Simulation summary

CdZn2STe2 (I-4m2, #119); vdW-DF-C09; hole mass (harmonic mean over directions): 0.201 m_e
Cs4MgCdGe2 (C2/m); r2SCAN meta-GGA; hole mass (harmonic mean over directions): 0.756 m_e; shear modulus (Hill average): 5.42 GPa; Young's modulus (Hill average): 14.22 GPa; Poisson's ratio (Hill average): 0.311; longitudinal speed of sound in a polycrystal: 2.219 km/s
InGaB4N6 (Cm, #8); GGA-PBEsol (remark: doubtful); hole mass (harmonic mean over directions): 0.961 m_e
Pb3HgSTe3 (Amm2, #38); GGA-PBEsol; hole mass (harmonic mean over directions): 0.120 m_e; shear modulus (Hill average): 17.33 GPa; Young's modulus (Hill average): 44.15 GPa; Poisson's ratio (Hill average): 0.274; longitudinal speed of sound in a polycrystal: 2.616 km/s
Sn2TaSb3O12 (P1); r2SCAN meta-GGA; hole mass (harmonic mean over directions): 1.487 m_e; highest zone-centre vibration of the computed cell: 894.8 cm⁻¹; energy of mixing from SnSb2O6 and SnTa2O6 in the C2/c structure: -13.55 meV/atom
Mg2SnGeAs3P (P1, #1); GGA-PBEsol; hole mass (harmonic mean over directions): 0.175 m_e; shear modulus (Hill average): 24.17 GPa; Young's modulus (Hill average): 63.42 GPa; highest zone-centre vibration of the computed cell: 352.4 cm⁻¹; energy of mixing from Mg2SnGeP4 and Mg2SnGeAs4 in the I-4 structure: 1.460 meV/atom; Poisson's ratio (Hill average): 0.312
In3Al2As3P2 (Cm, #8); HSE06 hybrid DFT; hole mass (harmonic mean over directions): 0.205 m_e
Mg3CoMn6O16 (P3m1, #156); GGA-PBEsol (remark: not the ground state; doubtful); hole mass (harmonic mean over directions): 4.947 m_e
Li2SnSSe2 (Imm2); DFT-LDA; hole mass (harmonic mean over directions): 0.919 m_e
BaSr2Zn3O6 (C2, #5); HSE06 hybrid DFT; hole mass (harmonic mean over directions): 1.898 m_e; shear modulus (Hill average): 35.45 GPa; Young's modulus (Hill average): 94.71 GPa; highest zone-centre vibration of the computed cell: 634.6 cm⁻¹; energy of mixing from BaZnO2 and SrZnO2 in the P3121 structure: 1.350 meV/atom; Poisson's ratio (Hill average): 0.336
Sr3Nb2O8 (R-3m, #166); r2SCAN meta-GGA; hole mass (harmonic mean over directions): 2.235 m_e
hexagonal SrNiO3 (P63/mmc); r2SCAN meta-GGA; hole mass (harmonic mean over directions): 3.633 m_e
thorium nitride fluoride (R-3m, #166); r2SCAN+D3(BJ); hole mass (harmonic mean over directions): 1.088 m_e
Ba7CaO8 (P-6m2, #187); r2SCAN meta-GGA; hole mass (harmonic mean over directions): 0.952 m_e
Li2MnSiSe4 (I-42m, #121); GGA-PBEsol (remark: doubtful); hole mass (harmonic mean over directions): 0.715 m_e
C4H8N12S6 (P21/c); PBEsol+D3(BJ) (remark: doubtful); hole mass (harmonic mean over directions): 1.705 m_e
InBr2I (C2/m, #12); rVV10 (remark: doubtful); hole mass (harmonic mean over directions): 1.196 m_e
PbCd2ZnSe4 (Pm); r2SCAN meta-GGA (remark: doubtful); hole mass (harmonic mean over directions): 0.709 m_e
MgAg2SiTe4 (I-42m, #121); GGA-PBEsol; hole mass (harmonic mean over directions): 0.197 m_e; shear modulus (Hill average): 13.90 GPa; Young's modulus (Hill average): 37.90 GPa; elastic constant C11: 58.93 GPa; elastic constant C12: 41.65 GPa
MgInGaHfO6 (R3, #146); GGA-PBEsol; hole mass (harmonic mean over directions): 2.407 m_e; shear modulus (Hill average): 72.65 GPa; Young's modulus (Hill average): 191.3 GPa; elastic constant C11: 291.3 GPa; elastic constant C12: 145.9 GPa; elastic constant C13: 109.8 GPa
Cs3PS3 (R3m, #160); TPSS; hole mass (harmonic mean over directions): 2.368 m_e
Cs2Cd2OSe2 (C2/m); GGA-PBEsol; hole mass (harmonic mean over directions): 0.608 m_e; shear modulus (Hill average): 13.70 GPa; Young's modulus (Hill average): 34.74 GPa; Poisson's ratio (Hill average): 0.268; longitudinal speed of sound in a polycrystal: 2.796 km/s; transverse speed of sound in a polycrystal: 1.574 km/s
aluminium monoxycarbide (I-42d, #122); mTASK; hole mass (harmonic mean over directions): 1.268 m_e
AuAlS2 (P42/m, #84); GGA-PBEsol (remark: doubtful: it relaxed to a cell whose proportions differ from the given one's by over 8%); hole mass (harmonic mean over directions): 0.734 m_e; shear modulus (Hill average): 7.87 GPa; Young's modulus (Hill average): 19.58 GPa; elastic constant C11: 15.45 GPa; elastic constant C12: 3.49 GPa
CsLi2Sb (Pmmn); GGA-PBEsol (remark: doubtful); hole mass (harmonic mean over directions): 0.357 m_e
BaBrI (P-62m, #189); HSE06 hybrid DFT; hole mass (harmonic mean over directions): 0.870 m_e
Hf3TeS5 (P31m, #157); rev-vdW-DF2; hole mass (harmonic mean over directions): 0.359 m_e
M'-lutetium orthotantalate, +2% biaxial strain parallel to (100); mBJ; hole mass (harmonic mean over directions): 2.401 m_e
CB4Cl6O (R3m, #160), applied [11-20]–[0001] shear of +3%; r2SCAN+D3(BJ) (remark: doubtful: the result may have an error that comes from the set-up or the analysis); hole mass (harmonic mean over directions): 6.860 m_e
KLi2P (Pmmn, #59); r2SCAN meta-GGA (remark: doubtful); hole mass (harmonic mean over directions): 0.574 m_e
Bi2SbGaS6 (R3m); r2SCAN+D3(BJ); hole mass (harmonic mean over directions): 1.051 m_e
Al7P4SbAs2 (P1, #1); BEEF-vdW; hole mass (harmonic mean over directions): 0.327 m_e; energy of mixing from Al7P4Sb3 and Al7P4As3 in the R3 structure: 5.575 meV/atom